Calculated properties

At the HSE06 level, SrSmInSeS3 [Pnma] (remark: 4f levels left out) shows a calculated smallest direct gap of 3.22 eV and a calculated E_gap with SO coupling of 3.02 eV.